- Ti$_{3}$Ni$_{12}$Sb [No. 123]: r²SCAN imaginary part of the interband dielectric function at 3 eV 19, imaginary part of the interband dielectric function at 5 eV 7.6
- VRh$_{8}$ [No. 139]: r²SCAN imaginary part of the interband dielectric function at 0.5 eV 247, imaginary part of the interband dielectric function at 0.75 eV 113, imaginary part of the interband dielectric function at 1 eV 76, imaginary part of the interband dielectric function at 1.25 eV 72, imaginary part of the interband dielectric function at 1.5 eV 71, imaginary part of the interband dielectric function at 2 eV 38